With DFT-r2SCAN, we obtain for KCu2VS4 (Ama2) an elastic constant C44 of 9.9 GPa, an elastic constant C55 of 8.2 GPa and an elastic constant C66 of 7.4 GPa.
With r²SCAN+DMFT at 600 K with a fixed double counting, we obtain for Mn3Li3Sb2 (Cm, #8) (double counting: fixed, bands: r2scan, kelvin: 600) a relative change in ρ at one-tenth of the assumed scattering rate of 0.00 %, a DMFT power factor in the paramagnetic state at 600 K of 0.4 μW/(cm K²) and a κe(600 K) from paramagnetic DMFT of 3.5 W/m·K.
Calculations on ZnMnC2O6 (R-3, #148) (at 600 K) with r²SCAN+U yield a cubic force at classical thermal amplitudes (% of harmonic) of 17, a percentage contribution of four-phonon processes to the scattering of heat-carrying phonons of 17 and a 100 × κC/(κP + κC) of 19.
Calculations on YInSc2N4 (P2/m, #10) with DFT (LDA) yield a calculated minimum direct band gap of 0.628 eV.
With DFT-PBEsol, we obtain for MoW3Si2 (Fmm2, #42) (+2% uniaxial strain along [100]) an electronic density of states near the Fermi level (within about 0.2 eV) of 0.631 states/eV per atom, an energy difference ΔE with respect to the unstrained lattice of 5.728 meV atom⁻¹ and an axial stress under uniaxial loading (tensile positive) of 6.229 GPa.
Calculations on CdCN2(01-12)/PdSe(110) with r²SCAN+rVV10 with HSE06 band edges yield a CBO (film relative to the substrate) of 2.89 eV.
Calculations on SnSrAs (P4/nmm, #129) with r²SCAN+rVV10 yield a bandgap calculated with spin–orbit coupling (SOC) of 0.00 eV.
Calculations on Al5Sc3 (Cmcm, #63) with DFT-r2SCAN yield an ε2 at 3 eV excluding the intraband (Drude) term of 12 and an ε2 at 5 eV excluding the intraband (Drude) term of 12.
Calculations on Cd5S3Te2 (R3m, #160) with DFT-r2SCAN yield a wavenumber of the lowest-lying optical phonon at the Brillouin zone centre (negative if imaginary) of 21.61 cm⁻¹, a κl,avg (300 K) of 3.454 W/m·K, a κL perpendicular to c at 300 K of 3.892 W/m·K and a directionally averaged lattice thermal conductivity at 300 K without isotope scattering of 3.509 W/m·K.
With r²SCAN+rVV10, we obtain for SrTlCl3 (Cmcm, #63) a calculated Eg^dir of 4.56 eV and a bandgap calculated with spin–orbit coupling (SOC) of 4.08 eV.
With r²SCAN+rVV10, we obtain for SnZnS (Cmcm, #63) (at 1 GPa) a calculated VBM–CBM gap of 0.00 eV.
Calculations on ZnZrSc2 (P4/mmm, #123) with DFT-r2SCAN yield a wavelength of the reflectance dip of 660 nm and a dip reflectivity R_dip of 49 %.